## Na2Se(110) on a Ba3As2O8(01-12) substrate, coincidence cell 2
r²SCAN+rVV10 with HSE06 band edges results
valence band offset E_v(film) − E_v(substrate): 2.58 eV
conduction band offset E_c(film) − E_c(substrate): -0.737 eV

## Ca2SnO4(111) on an AgGaS2(101) substrate
r²SCAN+rVV10 with HSE06 band edges results
valence band offset E_v(film) − E_v(substrate): -1.63 eV
conduction band offset E_c(film) − E_c(substrate): 0.574 eV

## Cu2O(110) on a NbRuSb(110) substrate
r²SCAN+rVV10 with HSE06 band edges results
valence band offset E_v(film) − E_v(substrate): -1.02 eV
conduction band offset E_c(film) − E_c(substrate): -0.0620 eV

## F-43m InAs(110) on Pnma BaCeO3(001)
r²SCAN+rVV10 with HSE06 band edges results
valence band offset E_v(film) − E_v(substrate): 2.34 eV
conduction band offset E_c(film) − E_c(substrate): -1.27 eV

## Fm-3m Cs2PbCl6(100) on I-4 Cu2ZnSnS4(001)
r²SCAN+rVV10 with HSE06 band edges results
valence band offset E_v(film) − E_v(substrate): -1.38 eV
conduction band offset E_c(film) − E_c(substrate): -0.284 eV

## MgCN2(01-12) on a GeAsSe(001) substrate
r²SCAN+rVV10 with HSE06 band edges results
valence band offset E_v(film) − E_v(substrate): -0.05 eV
conduction band offset E_c(film) − E_c(substrate): 2.70 eV

## SrMg2As2(0001) on a Ge2Sb2Te5(0001) substrate
r²SCAN+rVV10 with HSE06 band edges results
valence band offset E_v(film) − E_v(substrate): 0.39 eV
conduction band offset E_c(film) − E_c(substrate): 1.92 eV